DFT results

| Crystal | Space group | Case | Functional | Result |
|---|---|---|---|---|
| CoWB | Pnma | - | r²SCAN | avg. Bader vol. (W) 12.5 Å3; avg. Bader vol. (Co) 9.6 Å3; avg. Bader vol. (B) 8.2 Å3 |
| VCl$_3$·6H$_2$O | P2$_1$/c | - | r²SCAN+U+rVV10 | number of electrons in occupied 3d states per V atom 3.1; vanadium 3d band centre (filled states only, valence band top at zero) -1.95 eV; number of electrons in occupied 2p states per O atom 5.0; oxygen 2p band centre (filled states only, valence band top at zero) -5.46 eV; number of electrons in occupied 1s states per H atom 0.4; hydrogen 1s band centre (filled states only, valence band top at zero) -8.17 eV |
| LiMn$_3$P$_3$O$_{12}$ | C2/c | - | r²SCAN+U | net spin moment 0.7 Bohr magnetons per atom |
| MoSi2-type AlAu$_2$(110) surface | - | AlAu2-terminated, with AlAu2 beneath | r²SCAN | surface relaxation Δz of the outer Au atoms (relative to the slab center, outward positive) 0.08 angstrom; surface relaxation Δz of the outer Al atoms (relative to the slab center, outward positive) 0.00 angstrom |